First-principles data

r²SCAN gives the (101) surface of Sr3Al2O6 [I4/mmm] (7.4 Å film) a computed smallest valence-to-conduction band gap at the same k-point of 3.590 eV. In the lab, bulk Sr3Al2O6 (Pa-3) shows a band gap of 6.3 eV. PET-OMAD-S (machine-learned potential) predicts that CdSnS2 [P4/mmm] has a min. optical phonon freq. at Γ (imag. as negative) of 51.93 cm⁻¹. r2SCAN+rVV10 predicts that MnGe6Se8 [R-3] has a mean net atomic charge of Mn from Bader analysis of 1.17 e, a mean net atomic charge of Ge from Bader analysis of 0.64 e and a mean net atomic charge of Se from Bader analysis of -0.63 e. r²SCAN gives Ti2SiN [P63/mmc] an E_f of -1.31 eV per atom. r2SCAN+rVV10 predicts that trigonal RhCdRbBr₆ [No. 149] has a Vzz(Rh) of 0.99 ×10²¹ V/m², a Rh-site field-gradient asymmetry parameter of 0.00, a Vzz(Br) of 35.2 ×10²¹ V/m², a Br-site field-gradient asymmetry parameter of 0.72, a size of the Br NMR quadrupolar coupling CQ of 263 MHz and a highest-frequency Br NQR line of 142 MHz. r²SCAN predicts that monoclinic GaInZnSe₂S₂ [No. 5] has a zinc phonon band centre of 143 cm⁻¹, an indium phonon band centre of 126 cm⁻¹, a gallium phonon band centre of 181 cm⁻¹, a selenium phonon band centre of 153 cm⁻¹ and a sulfur phonon band centre of 254 cm⁻¹. r2SCAN with HSE06 band edges predicts that Zr at the La position (Zr_{La}) in monoclinic BiLaO₄ [No. 15] (reservoirs: phases into which the host would decompose) has a formation energy E_f of the defect with charge +1 for a Fermi level at the top of the valence band of -0.59 eV. r²SCAN predicts that Zr6IrC4 [Cmcm] has a Zr 4d contribution to N(EF) in states per eV per Zr atom of 0.31, an Ir 5d contribution to N(EF) in states per eV per Ir atom of 0.21 and a C 2p contribution to N(EF) in states per eV per C atom of 0.070.